We ran r2SCAN+rVV10 on Cd2SnGeAs4 (space group I-42m) and found that its elastic constant (C11) is 79.7 GPa, its elastic constant (C12) is 49.3 GPa, its elastic constant (C13) is 48.8 GPa, its elastic constant (C33) is 89.9 GPa, its elastic constant (C44) is 34.1 GPa and its elastic constant (C66) is 33.8 GPa. When the Ti-Mn-Ir compound Ti5MnIr6 (space group P2/m) is calculated with DFT (r2SCAN), the elastic constant (C46) is 12.9 GPa. We ran r2SCAN+rVV10 on ZrBi2 (space group I4/mcm) and found that its elastic constant (C11) is 155 GPa, its elastic constant (C12) is 43.0 GPa, its elastic constant (C13) is 57.1 GPa, its elastic constant (C33) is 119 GPa, its elastic constant (C44) is 35.4 GPa and its elastic constant (C66) is 47.7 GPa. When scandium palladium silicide (Sc3Pd2Si4) (space group C2/m) is calculated with DFT (r2SCAN), the elastic constant (C11) is 177 GPa, the elastic constant (C12) is 122 GPa, the elastic constant (C13) is 76.4 GPa, the elastic constant (C22) is 201 GPa, the elastic constant (C23) is 73.5 GPa and the elastic constant (C33) is 225 GPa. When bismuth gallium selenide (BiGaSe3) (space group Ama2) is calculated with r2SCAN+rVV10 (remark: elastically unstable), the elastic constant (C44) is -8.8 GPa, the elastic constant (C55) is 23.9 GPa and the elastic constant (C66) is -6.9 GPa. We ran DFT (r2SCAN) on barium strontium palladium oxide (BaSrPdO3) (space group C2/m) and found that its elastic constant (C11) is 202 GPa, its elastic constant (C12) is 61.4 GPa, its elastic constant (C13) is 61.9 GPa, its elastic constant (C22) is 240 GPa, its elastic constant (C23) is 60.7 GPa and its elastic constant (C33) is 135 GPa. We ran DFT (r2SCAN) on the Ba-Au-Zn compound Ba3Au3Zn (space group C2/m) and found that its elastic constant (C44) is 14.4 GPa, its elastic constant (C55) is 13.6 GPa, its elastic constant (C66) is 12.5 GPa, its elastic constant (C15) is -2.9 GPa, its elastic constant (C25) is -1.9 GPa and its elastic constant (C35) is -5.0 GPa. We ran DFT (r2SCAN) on barium chromium nitride (BaCrN3) (space group P2_1/m) and found that its elastic constant (C46) is 1.3 GPa.